First-principles data

FeO₄ (space group C2/c) (under 1.5 GPa pressure) was studied in G0W0+BSE, where its energy of the lowest bright exciton equals 1.665 eV.

Within HSE06+BSE, K2PtH4 (space group I4/mmm) is found to have an energy of the lowest bright exciton of 2.376 eV.